Computed values

Within HSE06, KCrBrCl2 (space group P4/mmm) is found to have a calculated VBM–CBM gap of 0.00 eV.